At the HSE06 level, pyrochlore yttrium digermanate in Fd$\bar{3}$m, cubic shows an ion-clamped dielectric constant of 3.90, a refractive index n of 1.97, an optical anisotropy Δn of 0.000, a R (below E$_{g}$) of 0.107 and an electronic polarizability volume of 14.3 Å³ per formula unit. As measured, Y2Ge2O7 (P41212) has a refractive index of 1.84. At the r2SCAN+U level, Ni$_{2}$V$_{3}$W(PO$_{4}$)$_{6}$ in P1, triclinic shows an elastic stiffness constant C$_{24}$ of -1.2 GPa, an elastic stiffness constant C$_{25}$ of 2.1 GPa, an elastic stiffness constant C$_{26}$ of -18.6 GPa, an elastic stiffness constant C$_{34}$ of -14.0 GPa, an elastic stiffness constant C$_{35}$ of -20.8 GPa and an elastic stiffness constant C$_{36}$ of -4.3 GPa.